Simulation summary

DFT-r2SCAN predicts that Mg3Y2 (P4/mmm) has a distance to the convex hull of 20 meV atom⁻¹, an energy of cohesion of 2.76 eV atom⁻¹, a DOS(E_F) of 0.58 per eV per atom, a bare electronic specific heat coefficient γ of 6.80 mJ/(mol K²) and a density of 3.12 g/cm3.

DFT-r2SCAN gives AgSeS (R3m) a distance to the convex hull of 44 meV atom⁻¹, an energy of cohesion of 2.82 eV atom⁻¹, a DOS(E_F) of 0.46 per eV per atom, a bare electronic specific heat coefficient γ of 3.27 mJ/(mol K²) and a density of 5.29 g/cm3.